DFT results

| Formula | Space group | Case | Functional | Result |
|---|---|---|---|---|
| bixbyite indium oxide | Ia3̄ | interstitial Ar (Arᵢ) diffusion, q=0 | HSE06 | migration barrier (in all three dimensions) 2.48 eV |
| NiInGe | F-43m | - | PBEsol | resistivity at 300 K 9.2 μΩ cm |
| AgAu₃La₄ | Pm | - | r2SCAN | volume 27.8 Å³/atom |
| CrHfMn₃Ti | R3̄m | u: 5.6, double counting: fixed, bands: pbesol, kelvin: 600 | PBEsol+DMFT at 600 K with U = 5.6 eV and a fixed double counting | magnetic ions' share of the states at the poorer edge of the gap by DMFT, taken as 0 if there is no gap or a wide band sets it 0.00 % |
| LaPtSb | P6₃mc | - | MACE-MPA-0 (machine-learned potential) | lowest optical phonon at the zone centre (negative if imaginary) 49.79 cm⁻¹ |
| C₄H₈CuF₂N₂O₂ | P2₁/c | - | r²SCAN+rVV10 | rms displacement along one axis at 298 K (N) 0.164 Å; rms displacement along one axis at 298 K (H) 0.214 Å; rms displacement along one axis at 298 K (Cu) 0.128 Å; rms displacement along one axis at 298 K (C) 0.168 Å; rms displacement along one axis at 298 K (O) 0.144 Å; rms displacement along one axis at 298 K (F) 0.155 Å |
| Au₂Y | I4/mmm | - | r2SCAN | mean on site force constant (Y) 127 N/m; mean on site force constant (Au) 70 N/m |
| Br₂HSc | P6₃/mmc | - | r²SCAN+rVV10 | distance to the next valence band 0.42 eV |
| AgBr₅GaLi | C2/c | - | r²SCAN+rVV10 | electron mass (along b) 0.37 m_e; electron mass (at 8° from the normal to the bc plane) 0.39 m_e; electron mass (at 8° from c) 0.44 m_e |
| NbWZr | Imma | - | r2SCAN | plasma frequency 4.48 eV; rms Fermi velocity 3.79 ×10⁵ m/s; resistivity times mean free path 10.4 ×10⁻¹⁶ Ω m²; lowest plasma frequency 4.25 eV; highest plasma frequency 4.81 eV; resistivity times mean free path along best axis 9.44 ×10⁻¹⁶ Ω m² |
| Ba2SnIrO6 | Fm-3m | - | r2SCAN | formation energy -2.07 eV/atom |
| Ccce AuSn4(001) on Pmc21 ScAlN2(100) [wurtzite (11-20)] | - | - | r²SCAN+rVV10 | shortest distance across 2.15 Å; interface dipole 2.12 eV |
| Ag₂SSbSe₂ | Cmc2₁ | - | r²SCAN+rVV10 | absorption of a small sphere in water (400 to 700 nm) 6.0 μm²/μm³; absorption of a small sphere in water (700 to 1350 nm) 13 μm²/μm³ |
| AgPbPr | P6₃mc | - | r2SCAN | electrons per atom (filled shells, Pr 5d) 2.2; band centre from the Fermi level (filled shells, Pr 5d) -2.24 eV; electrons per atom (filled shells, Ag 4d) 9.8; band centre from the Fermi level (filled shells, Ag 4d) -5.25 eV; electrons per atom (filled shells, Pb 6s) 1.5; band centre from the Fermi level (filled shells, Pb 6s) -9.15 eV |
| Ca₃AsN (100) on a SnO₂ (110) substrate | - | - | r²SCAN+rVV10 | work of separation 1.58 J/m²; shortest distance across 2.26 Å; interface dipole -3.63 eV |
| Ra₃SeTe₂ | P3̄m1 | - | r²SCAN+rVV10 shifted to the HSE06 gap | onset of direct absorption at 1 per μm 2.83 eV; computed onset above band gap 0.24 eV; onset of direct absorption at 10 per μm 3.14 eV; direct absorption at 589 nm 0.00 per μm; efficiency of an ideal solar cell 0.5 μm thick by direct absorption 6.0 % |